Calculated properties

Within PBEsol, ZrWCoSi2 (space group I-4m2) (+3% biaxial strain in the (001) plane, other dimensions held) is found to have a DOS near E_F (about ±0.2 eV) of 1.005 states/eV per atom, a spin polarisation of the electronic states near the Fermi level of -31.14 %, a largest local magnetic moment (spin contribution) of 0.818 μ_B, an elastic strain energy of 30.89 meV/atom and a direction-averaged in-plane stress σ_ip (positive for tension) of 10.17 GPa. Ru₃PdAl₄ (space group Pmmm) was studied in r²SCAN, where its spectral position of the reflectivity minimum equals 720 nm and its R at the reflectance dip equals 40 %. Within r²SCAN, Sc₄Co₃Pt (space group Pmmm) is found to have a C44 of 67.5 GPa, a C55 of 66.2 GPa and a C66 of 66.2 GPa. Within r²SCAN, TiMo5Ga2 (space group P-4m2) is found to have an average imaginary part of the interband relative permittivity (800–2500 nm) of 56. Within LDA, Ba₂Au₃Ge (space group Imm2) is found to have a DOS near E_F (about ±0.2 eV) of 0.488 states/eV per atom. Within r²SCAN, HfPtSi (space group Pnma) is found to have a bulk modulus B_0 of 206 GPa. Within r2SCAN shifted to the HSE06 gap, Li₂CeMnS₄ (space group Imma) is found to have a calculated absorption edge offset above E_g of 0.08 eV, an E_onset (direct absorption, α = 10/μm) of 1.76 eV, a direct contribution to the absorption coefficient at 589 nm of 21 per μm and an ideal solar cell efficiency η (thickness L = 0.5 μm, direct absorption) of 29.9 %. Within r2SCAN+rVV10, BaInAlTe₄ (space group P4/nbm) is found to have a magnetization M of 0.00 Bohr magnetons per atom. C₉H₁₀N₂S₂ (space group P-1) was studied in r2SCAN+rVV10 shifted to the HSE06 gap, where its n(0) equals 1.97, its high-frequency dielectric constant ε_∞ equals 3.87, its real part of the complex refractive index at 589 nm equals 2.12, its birefringence in the long-wavelength limit equals 0.761, its Δn at 589 nm equals 1.031 and its E_onset (direct absorption, α = 1/μm) equals 3.08 eV. NaFePb2O6 (space group R3) was studied in PBEsol (remark: doubtful; without LO-TO splitting), where its top zone-centre optical mode equals 584 cm⁻¹. Within r2SCAN+D4, Al₂PSb (space group R-3m) is found to have a DOS near E_F (about ±0.4 eV) of 0.327 states/eV per atom. Within r²SCAN, high-temperature cubic Ni₃Sn is found to have a D(E_F) with spin-orbit interaction of 0.66 per eV per atom.